First-principles data

Task: estimate the strained cells' levels (r²SCAN, without spin-orbit coupling) result for Zn₂SbAs [#19] (temperature: 600, bands: hse06, carriers: electrons, doping: 19).
Answer: electrons' deformation potential 2.2 eV

Task: estimate the strained cells' levels (r²SCAN, without spin-orbit coupling) result for Cu3Au3Ta2Te8 [R3m] (temperature: 600, bands: hse06, carriers: electrons, doping: 19).
Answer: electrons' deformation potential 0.6 eV

Q: What does strained cells' levels (r²SCAN, without spin-orbit coupling) give for CsLaZnTe3 [Cmcm]?
A: The electrons' deformation potential is 0.9 eV.